Compound	Space group	Case	Method	Average DOS within approximately ±0.4 eV of the Fermi level [states/eV per atom]
Ni₂HfSi₂	I4/mmm	Pb at the Ni position, 10% Pb doping	HSE06	0.270
InNi₂Co₂U	Pm	-	v2-sregTM	1.142
TaTi₄N₄	I4/m	-	HSE06	0.290
SnZr₃Se₂Te₆	P2/m	-	rev-vdW-DF2	0.444